Compound; Symmetry; Functional; Result
CsLaV2O7; P4/mmm; PBE+U; "unit-cell volume 157.6 Å³; number of atoms in the cell 11"
CrCuF4; No. 65; r2SCAN+U; "unit cell volume (12 atoms) 144.2 Å³; volume per atom 12.02 Å³"
Cd4ErBa; No. 191; r²SCAN; volume of the unit cell (6 atoms) 172.7 Å³
Pb2Rh; No. 70; r²SCAN; unit-cell volume (Z = 16) 1084 Å³